Rh4Ir2In3SbS4 (P2)
functional: hybrid DFT (HSE06)
average volume per atom: 17.7 Å³ per atom